DFT results

Task: estimate the r²SCAN result for Sc3Ag2Al2 [Cmmm].
Answer: distance to the convex hull 99 meV atom⁻¹, E_coh per atom 3.87 eV/atom, D(E_F) 0.77 per eV per atom, unrenormalised electronic heat capacity coefficient 12.74 mJ/(mol K²) and ρ 4.96 g/cm3

Q: What does r²SCAN give for Zr3Cu2Zn [Cmmm]?
A: The distance to the convex hull is 48 meV atom⁻¹, the E_coh per atom is 4.56 eV/atom, the D(E_F) is 0.65 per eV per atom, the unrenormalised electronic heat capacity coefficient is 9.24 mJ/(mol K²) and the ρ is 7.28 g/cm3.

Task: estimate the r²SCAN result for Zr2Cd [I4/mmm].
Answer: distance to the convex hull 0.0 meV atom⁻¹, E_coh per atom 4.28 eV/atom, D(E_F) 0.87 per eV per atom, unrenormalised electronic heat capacity coefficient 6.15 mJ/(mol K²) and ρ 7.34 g/cm3

Q: What does r²SCAN give for MgHf2Co2 [P4/mbm]?
A: The distance to the convex hull is 172 meV atom⁻¹, the E_coh per atom is 4.94 eV/atom, the D(E_F) is 0.86 per eV per atom, the unrenormalised electronic heat capacity coefficient is 10.10 mJ/(mol K²), the ρ is 9.95 g/cm3 and the DFT+SOC formation energy is -0.167 eV/atom.

Task: estimate the r²SCAN result for InNSnY4 [Cmcm].
Answer: distance to the convex hull 42 meV atom⁻¹, E_coh per atom 4.91 eV/atom, D(E_F) 0.10 per eV per atom, unrenormalised electronic heat capacity coefficient 1.75 mJ/(mol K²), ρ 5.65 g/cm3 and DFT+SOC formation energy -1.070 eV/atom

Task: estimate the r²SCAN result for Ir3Se2Te4 [C2/m].
Answer: distance to the convex hull 69 meV atom⁻¹, E_coh per atom 4.25 eV/atom, D(E_F) 0.39 per eV per atom, unrenormalised electronic heat capacity coefficient 8.19 mJ/(mol K²), ρ 10.1 g/cm3 and DFT+SOC formation energy -0.290 eV/atom

Task: estimate the r²SCAN result for VCrC [P3m1].
Answer: distance to the convex hull 155 meV atom⁻¹, E_coh per atom 5.51 eV/atom, D(E_F) 0.54 per eV per atom, unrenormalised electronic heat capacity coefficient 3.84 mJ/(mol K²) and ρ 6.20 g/cm3

Experimentally, MoGe2 (β, MoSi2 type, I4/mmm) has a density of 8.91 g/cm³ (X-ray).
Task: estimate the r²SCAN result for MoGe2 [Pnma].
Answer: distance to the convex hull 0.0 meV atom⁻¹, E_coh per atom 4.61 eV/atom, D(E_F) 0.10 per eV per atom, unrenormalised electronic heat capacity coefficient 0.69 mJ/(mol K²) and ρ 8.50 g/cm3

Task: estimate the r²SCAN result for Cu6Mg6Sr [Immm].
Answer: distance to the convex hull 74 meV atom⁻¹, E_coh per atom 2.77 eV/atom, D(E_F) 0.42 per eV per atom, unrenormalised electronic heat capacity coefficient 13.0 mJ/(mol K²) and ρ 4.56 g/cm3

Q: What does r²SCAN give for C4HfTi3 [Pm-3m]?
A: The distance to the convex hull is 54 meV atom⁻¹, the E_coh per atom is 7.31 eV/atom, the D(E_F) is 0.11 per eV per atom, the unrenormalised electronic heat capacity coefficient is 2.16 mJ/(mol K²), the ρ is 7.12 g/cm3 and the DFT+SOC formation energy is -0.955 eV/atom.

Task: estimate the r²SCAN result for Ag2Ga [Cmcm].
Answer: distance to the convex hull 24 meV atom⁻¹, E_coh per atom 2.85 eV/atom, D(E_F) 0.27 per eV per atom, unrenormalised electronic heat capacity coefficient 1.89 mJ/(mol K²) and ρ 9.35 g/cm3

Q: What does r²SCAN give for PdTaV [P4/nmm]?
A: The distance to the convex hull is 49 meV atom⁻¹, the E_coh per atom is 5.82 eV/atom, the D(E_F) is 0.87 per eV per atom, the unrenormalised electronic heat capacity coefficient is 6.15 mJ/(mol K²), the ρ is 12.14 g/cm3 and the DFT+SOC formation energy is -0.249 eV/atom.

Q: What does r²SCAN give for Cu3S4Ti [P-43m]?
A: The distance to the convex hull is 20 meV atom⁻¹, the E_coh per atom is 4.27 eV/atom, the D(E_F) is 0.88 per eV per atom, the unrenormalised electronic heat capacity coefficient is 16.56 mJ/(mol K²) and the ρ is 3.77 g/cm3.

Task: estimate the r²SCAN result for Ca2InPd2 [C2/c].
Answer: distance to the convex hull 0.0 meV atom⁻¹, E_coh per atom 3.72 eV/atom, D(E_F) 0.28 per eV per atom, unrenormalised electronic heat capacity coefficient 3.35 mJ/(mol K²) and ρ 5.91 g/cm3

As measured, TaCo3 (α, Cu3Au type, Pm-3m) has a density of 12.25 g/cm³ (X-ray density, metastable phase, X-ray diffraction).
Q: What does r²SCAN give for TaCo3 [R-3m]?
A: The distance to the convex hull is 21 meV atom⁻¹, the E_coh per atom is 5.62 eV/atom, the D(E_F) is 0.75 per eV per atom, the unrenormalised electronic heat capacity coefficient is 7.08 mJ/(mol K²), the ρ is 12.54 g/cm3 and the DFT+SOC formation energy is -0.088 eV/atom.

Q: What does r²SCAN give for AlPt2Sc4 [R-3m]?
A: The distance to the convex hull is 63 meV atom⁻¹, the E_coh per atom is 5.38 eV/atom, the D(E_F) is 0.65 per eV per atom, the unrenormalised electronic heat capacity coefficient is 10.71 mJ/(mol K²), the ρ is 7.13 g/cm3 and the DFT+SOC formation energy is -0.943 eV/atom.